Computed values

Calculations on tetragonal Ta4GaSi (I422) with r2SCAN yield an imaginary part of the interband dielectric function averaged over 800–2500 nm of 28.3, a ⟨σ_abs⟩/V over the 700–1350 nm band for a small sphere in H₂O of 5.2 μm² per μm³ and a ⟨σ_abs⟩/V over the 400–700 nm band for a small sphere in H₂O of 11.1 μm² per μm³.